{"formula": "Ag2Ga2Se3S", "sg": "C2", "xc": "r2SCAN meta-GGA", "most intense Raman peak [cm-1]": 197, "area % of the strongest Raman peak": 39, "differential Raman cross section per unit volume of the strongest line [×10⁻⁹ per cm per sr]": 3100, "differential Raman cross section per unit volume summed over all lines [×10⁻⁹ per cm per sr]": 8100, "average ion-clamped dielectric constant": 7.33}
{"formula": "Ca2HfO4", "sg": "Pbam", "xc": "r2SCAN meta-GGA", "most intense Raman peak [cm-1]": 643, "area % of the strongest Raman peak": 17, "differential Raman cross section per unit volume of the strongest line [×10⁻⁹ per cm per sr]": 26, "differential Raman cross section per unit volume summed over all lines [×10⁻⁹ per cm per sr]": 150, "average ion-clamped dielectric constant": 3.74}
{"formula": "tetragonal barium gallium selenide (BaGa2Se4)", "sg": "I422, No. 97", "xc": "r2SCAN+rVV10 and r2SCAN", "most intense Raman peak [cm-1]": 205, "area % of the strongest Raman peak": 51, "differential Raman cross section per unit volume of the strongest line [×10⁻⁹ per cm per sr]": 2700, "differential Raman cross section per unit volume summed over all lines [×10⁻⁹ per cm per sr]": 5200, "average ion-clamped dielectric constant": 5.56}
{"formula": "Al10Si2O19", "sg": "Pm", "xc": "r2SCAN meta-GGA", "most intense Raman peak [cm-1]": 316, "area % of the strongest Raman peak": 13, "differential Raman cross section per unit volume of the strongest line [×10⁻⁹ per cm per sr]": 8.0, "differential Raman cross section per unit volume summed over all lines [×10⁻⁹ per cm per sr]": 60, "average ion-clamped dielectric constant": 2.64}
{"formula": "cubic MgAg2In intermetallic", "sg": "Fm-3m, No. 225", "xc": "r2SCAN meta-GGA", "most intense Raman peak [cm-1]": 85}
{"formula": "orthorhombic magnesium mercury sulfide (Mg2HgS3)", "sg": "Fdd2, No. 43", "xc": "r2SCAN meta-GGA", "most intense Raman peak [cm-1]": 60, "area % of the strongest Raman peak": 32, "differential Raman cross section per unit volume of the strongest line [×10⁻⁹ per cm per sr]": 390, "differential Raman cross section per unit volume summed over all lines [×10⁻⁹ per cm per sr]": 1200, "average ion-clamped dielectric constant": 4.86}
{"formula": "C11H10Cl2N4OZn", "sg": "Fdd2", "xc": "r2SCAN+rVV10 and r2SCAN", "most intense Raman peak [cm-1]": 72, "area % of the strongest Raman peak": 11, "differential Raman cross section per unit volume of the strongest line [×10⁻⁹ per cm per sr]": 130, "differential Raman cross section per unit volume summed over all lines [×10⁻⁹ per cm per sr]": 1200, "average ion-clamped dielectric constant": 2.74}
{"formula": "hexagonal NaBaBi intermetallic", "sg": "P-62m, No. 189", "xc": "r2SCAN+rVV10 and r2SCAN", "most intense Raman peak [cm-1]": 63, "area % of the strongest Raman peak": 45, "differential Raman cross section per unit volume of the strongest line [×10⁻⁹ per cm per sr]": 4100, "differential Raman cross section per unit volume summed over all lines [×10⁻⁹ per cm per sr]": 9100, "average ion-clamped dielectric constant": 9.52}
{"formula": "triclinic Ag2InAsS4", "sg": "P1, No. 1", "xc": "r2SCAN meta-GGA", "most intense Raman peak [cm-1]": 289, "area % of the strongest Raman peak": 19, "differential Raman cross section per unit volume of the strongest line [×10⁻⁹ per cm per sr]": 11000, "differential Raman cross section per unit volume summed over all lines [×10⁻⁹ per cm per sr]": 57000, "average ion-clamped dielectric constant": 9.54}
{"formula": "YOF", "sg": "P21/c", "xc": "r2SCAN meta-GGA", "most intense Raman peak [cm-1]": 525, "area % of the strongest Raman peak": 14, "differential Raman cross section per unit volume of the strongest line [×10⁻⁹ per cm per sr]": 21, "differential Raman cross section per unit volume summed over all lines [×10⁻⁹ per cm per sr]": 140, "average ion-clamped dielectric constant": 3.07}
{"formula": "Ca2MgP2", "sg": "Cmc21", "xc": "r2SCAN meta-GGA", "most intense Raman peak [cm-1]": 203, "area % of the strongest Raman peak": 12, "differential Raman cross section per unit volume of the strongest line [×10⁻⁹ per cm per sr]": 130, "differential Raman cross section per unit volume summed over all lines [×10⁻⁹ per cm per sr]": 1100, "average ion-clamped dielectric constant": 7.12}
{"formula": "tetragonal sodium cadmium tin sulfide (Na2CdSnS4)", "sg": "I-4, No. 82", "xc": "r2SCAN+rVV10 and r2SCAN", "most intense Raman peak [cm-1]": 347, "area % of the strongest Raman peak": 51, "differential Raman cross section per unit volume of the strongest line [×10⁻⁹ per cm per sr]": 580, "differential Raman cross section per unit volume summed over all lines [×10⁻⁹ per cm per sr]": 1100, "average ion-clamped dielectric constant": 4.24}
{"formula": "monoclinic calcium zinc titanium oxide (CaZnTi2O6)", "sg": "C2/c, No. 15", "xc": "r2SCAN meta-GGA", "most intense Raman peak [cm-1]": 845, "area % of the strongest Raman peak": 27, "differential Raman cross section per unit volume of the strongest line [×10⁻⁹ per cm per sr]": 230, "differential Raman cross section per unit volume summed over all lines [×10⁻⁹ per cm per sr]": 840, "average ion-clamped dielectric constant": 3.83}
{"formula": "tetragonal yttrium silver selenide (YAgSe2)", "sg": "P-42_1m, No. 113", "xc": "r2SCAN meta-GGA", "most intense Raman peak [cm-1]": 160, "area % of the strongest Raman peak": 21, "differential Raman cross section per unit volume of the strongest line [×10⁻⁹ per cm per sr]": 480, "differential Raman cross section per unit volume summed over all lines [×10⁻⁹ per cm per sr]": 2300, "average ion-clamped dielectric constant": 7.84}